Crystal & Symmetry & Method & r2SCAN isobaric heat capacity at 300 K [J/(mol K)] \\
\hline
CoLuC$_2$ & Amm2, no. 38 & r²SCAN, quasi-harmonic to first order, at constant pressure, with the electrons' part, if any & 75.2 \\
InPd$_3$Na$_2$ & R$\bar{3}$m, no. 166 & r²SCAN, quasi-harmonic to first order, at constant pressure, with the electrons' part, if any & 149.4 \\
LaKF$_4$ & P4/mmm, no. 123 & r²SCAN, quasi-harmonic to first order, at constant pressure, with the electrons' part, if any & 139.8 \\
BaRaPo$_2$ & R$\bar{3}$m, no. 166 & r²SCAN, quasi-harmonic to first order, at constant pressure, with the electrons' part, if any & 100.8 \\